compound; space group; case; theory; chemical isomer shift of tin relative to SnO2 or CaSnO3 [mm/s]; ΔE_Q(Sn) [mm/s]; electric field gradient V_zz at Sn [×10²¹ V/m²]; EFG asymmetry (Sn)
SrSnSi; C2/m; 119Sn Mössbauer spectrum; r²SCAN; 2.03; 1.26; -15.2; 0.08
BaMgSn; P4/nmm; 119Sn Mössbauer spectrum; r²SCAN; 1.86; -0.28; 3.42; 0.00
InAl2SnSe6; C2/c; 119Sn Mössbauer spectrum; r²SCAN+rVV10; 2.72; 0.26; -3.09; 0.16
CuScSnS3; P21/m; 119Sn Mössbauer spectrum; r²SCAN; 4.04; -0.26; 3.18; 0.08
CrSnIrO6; P4_2nm; 119Sn Mössbauer spectrum; r²SCAN; 0.24; -0.63; 7.52; 0.27
Sr2SnBi2; P4/mbm; 119Sn Mössbauer spectrum; r²SCAN+rVV10; 2.70; 1.51; -18.2; 0.00
La2In2Sn; Cmcm; 119Sn Mössbauer spectrum; r²SCAN; 1.90; 0.84; -10.2; 0.13
Ca2SnBi5; Cmmm; 119Sn Mössbauer spectrum; r²SCAN+rVV10; 2.80; -0.82; 9.88; 0.04
C6H6Au2N4Sn; C2/c; 119Sn Mössbauer spectrum; r²SCAN+rVV10; 1.48; 5.07; -61.1; 0.03
K2PuSnS4; P2/m; 119Sn Mössbauer spectrum; r²SCAN+rVV10; 3.56; -0.09; 0.95; 0.94
AuSnSe2; R-3m; 119Sn Mössbauer spectrum; r²SCAN+rVV10; 2.86; -0.11; 1.27; 0.00
LaMg2Sn2; I4/mmm; 119Sn Mössbauer spectrum; r²SCAN; 1.94; -1.32; 15.9; 0.00
Ag2CdSnSe2S2; C2; 119Sn Mössbauer spectrum; r²SCAN+rVV10; 1.55; -0.05; 0.59; 0.83
Hf2Ni2Sn; Cmmm; 119Sn Mössbauer spectrum; r²SCAN; 1.66; 1.48; -16.3; 0.80
RhPdAuSn; Pmmm; 119Sn Mössbauer spectrum; r²SCAN; 1.65; -0.68; 8.06; 0.36
La3Pd4Sn4; Immm; 119Sn Mössbauer spectrum; r²SCAN; 1.87; -0.66; 7.79; 0.37